Simulation summary

Within r²SCAN, SrMg2AuGa (I4mm) is found to have an interband ε2 (0.5 eV) of 43, an interband ε2 (0.75 eV) of 22, an interband ε2 (1 eV) of 20, an interband ε2 (1.25 eV) of 20, an interband ε2 (1.5 eV) of 16 and an interband ε2 (2 eV) of 15. Ag migration by the interstitial mechanism in SrTiO3 (I4/mcm) (tetragonal, charge +1) was studied in HSE, where its migration barrier (in all three dimensions) equals 1.29 eV. crystalline Hf3AlC4 on a-ZrO2, interfacial oxygen 4.5 nm⁻² was studied in r2SCAN with HSE06 band edges (remark: a learned potential made the glass; doubtful), where its hole barrier equals 4.30 eV. A cobalt interstitial in glassy O-Zr-Al (18.2 at.% Zr and 18.2 at.% Al, balance O) (averaged over sites) was studied in HSE (remark: this method missed its lab check; a learned potential made the glass; only 1 of 6 sites gave a value), where its vertical level above valence band (charge +1 to 0) equals 5.37 eV and its vertical level below conduction band (charge +1 to 0) equals 0.17 eV. Within r2SCAN0, ThCr2Si2-type BaPd2As2 is found to have a formation energy of -0.91 eV/atom. Within r²SCAN, a random alloy of In0.633Bi0.367N (P63mc) (remark: The cell didn't keep the structure that is given, since its atoms moved up to 1.6 Å from their sites, so its values are those of a distorted form) is found to have a volume of 17.2 Å³/atom. glassy silicon yttrium oxynitride (Si0.55Y0.45O1.474N0.201) was studied in r²SCAN (remark: a learned potential made the glass), where its formation energy equals -3.074 eV/atom. Al2 Ge2 O7 (C2/c) (temperature: 300, mass of: Al, mass: 65.4) was studied in Boltzmann equation in r2SCAN, with Al's mass set to 65.4, where its share of the lattice thermal conductivity that is tunnelling between modes at 300 K by the Boltzmann equation in r2SCAN, with one element's mass changed equals 3.88 %, its share of the heat-carrying phonons' scattering that is by four-phonon collisions at 300 K by the Boltzmann equation in r2SCAN, with one element's mass changed equals 9.3 %, its free path beyond which half of the heat is carried at 300 K by the Boltzmann equation in r2SCAN, with one element's mass changed equals 105.7 nm, its lattice thermal conductivity along a at 300 K by the Boltzmann equation in r2SCAN, with one element's mass changed equals 11.36 W/(m K), its lattice thermal conductivity along b at 300 K by the Boltzmann equation in r2SCAN, with one element's mass changed equals 12.20 W/(m K) and its lattice thermal conductivity along c at 300 K by the Boltzmann equation in r2SCAN, with one element's mass changed equals 11.52 W/(m K).